DFT results

- La3Fe6SiGe2 (space group C2/m): DFT (PBEsol) (remark: doubtful: it relaxed to a cell whose proportions differ from the given one's by over 8%; another spin order may be lower) magnetic moment 7.40 μB per formula unit
- RbCaCoH6 (space group F-43m): r2SCAN meta-GGA total spin moment 0.00 μB/formula unit
- sodium copper sulfide (Na2Cu7S8) (space group #166): r2SCAN meta-GGA net moment 0.00 μB/formula unit
- SnSeS (space group #156): r2SCAN meta-GGA magnetic moment 0.00 μB per formula unit
- Al2Si2O5F4 (space group #8): r2SCAN meta-GGA magnetic moment 0.00 μB per formula unit
- intermetallic CoRh6Ni (space group #139): HSE06 hybrid DFT (remark: doubtful; another spin order may be lower) total spin moment per formula unit 2.97 μB
- Ba2TeF2 (space group #164): r2SCAN+rVV10 total magnetic moment 0.00 μB/formula unit
- K(O2)F2 (space group #12): r2SCAN+rVV10 magnetic moment per formula unit 0.00 μB